Au3Al (P4/mmm) by r²SCAN+SOC (remark: doubtful) → ⟨v_F⟩ 10.95 10⁵ m/s
Ti3Sn (Pm-3m) by WC (remark: doubtful) → ⟨v_F⟩ 1.844 10⁵ m/s
Nb2C (P-3m1) by LDA (remark: doubtful) → ⟨v_F⟩ 2.788 10⁵ m/s
IrCu3 (Pm-3m) by SCAN+rVV10 → ⟨v_F⟩ 4.089 10⁵ m/s
MgZr3 (I4/mmm), -0.75% biaxial strain in the (001) plane by HSE06 → ⟨v_F⟩ 2.830 10⁵ m/s, strain energy per atom 1.316 meV atom⁻¹, average in-plane stress (σ_xx + σ_yy)/2 (tensile > 0) -1.212 GPa
AgCu2Pt (I-4m2) by r²SCAN (remark: doubtful) → ⟨v_F⟩ 8.438 10⁵ m/s
IrO2 (R-3m) by MN12-L → ⟨v_F⟩ 2.400 10⁵ m/s
CaLa (P4/nmm) by mBEEF (remark: doubtful) → ⟨v_F⟩ 1.938 10⁵ m/s
AlSb (P63/mmc) by PBEsol → ⟨v_F⟩ 8.494 10⁵ m/s, energy relative to zinc blende 120.7 meV atom⁻¹
ordered AuMg0.5Zn0.5 (P4/mmm) by SOGGA (remark: doubtful) → ⟨v_F⟩ 12.96 10⁵ m/s
L12 TiCo3 (Pm-3m), +1.5% uniaxial strain along [111] by PBEsol → ⟨v_F⟩ 2.313 10⁵ m/s, highest spin moment of any atom 1.018 μ_B, strain energy per atom 2.191 meV atom⁻¹, stress along the uniaxial loading direction (positive for tension) 4.643 GPa
Ag2CuIn (P4/mmm) by LDA (remark: doubtful) → ⟨v_F⟩ 11.66 10⁵ m/s
ordered YTe0.5S0.5 (R3m) by TM → ⟨v_F⟩ 3.171 10⁵ m/s
α-Ta2C (P-3m1), -3% biaxial strain in the (10-10) plane by LDA (remark: doubtful) → ⟨v_F⟩ 3.896 10⁵ m/s
TlAu2Sb (Pm) by r²SCAN (remark: doubtful) → ⟨v_F⟩ 9.449 10⁵ m/s
IrPt3 (Pm-3m), on the lattice of IrRh3 by r²SCAN (remark: doubtful) → ⟨v_F⟩ 4.134 10⁵ m/s
rhombohedral Hg by HSE06 (remark: doubtful) → ⟨v_F⟩ 14.78 10⁵ m/s
ScZrRh2 (P4/mmm) by HISS+SOC (remark: doubtful) → ⟨v_F⟩ 5.797 10⁵ m/s